DFT results

Within r2SCAN, HfVB4 (space group Immm) is found to have a cell volume of 107.5 Å³ and a number of formula units Z of 2.
Within r2SCAN, Al2WO5 (space group No. 2) is found to have a unit cell volume (32 atoms) of 350.4 Å³.
Within r²SCANh, TlGa28Al3O48 (space group No. 1) is found to have a cell volume of 835.2 Å³ and a number of formula units Z of 1.
Within r²SCAN+rVV10, CsSnSe3 (space group P-1) is found to have a volume of the unit cell (Z = 2) of 324.3 Å³ and a volume per atom of 32.43 Å³.